Within VASP (HSE06 single points, Freysoldt), threefold vacancy beside Mg in HfO2 at Δμ(O) = −2 eV (remark: Fermi level 2 eV below the conduction edge) is found to have a defect formation energy (DFE) of 2.05 eV.